Simulation summary

## ScRh3C [Pm-3m, cubic]
r2SCAN meta-GGA results
reflectance at a wavelength of 450 nm: 51 %
reflectance at a wavelength of 550 nm: 58 %
reflectance at a wavelength of 633 nm: 54 %
reflectance at a wavelength of 650 nm: 53 %

## TiRh4Zn2In [P4/mmm, tetragonal]
r2SCAN meta-GGA results
reflectance at a wavelength of 450 nm: 55 %
reflectance at a wavelength of 550 nm: 54 %
reflectance at a wavelength of 633 nm: 54 %
reflectance at a wavelength of 650 nm: 55 %

## PdCu5 [C2/m, monoclinic]
r2SCAN meta-GGA results
reflectance at a wavelength of 450 nm: 56 %
reflectance at a wavelength of 550 nm: 63 %
reflectance at a wavelength of 633 nm: 68 %
reflectance at a wavelength of 650 nm: 68 %

## Hf2MnCu [Fm-3m, cubic]
r2SCAN meta-GGA results
reflectance at a wavelength of 450 nm: 44 %
reflectance at a wavelength of 550 nm: 53 %
reflectance at a wavelength of 633 nm: 57 %
reflectance at a wavelength of 650 nm: 57 %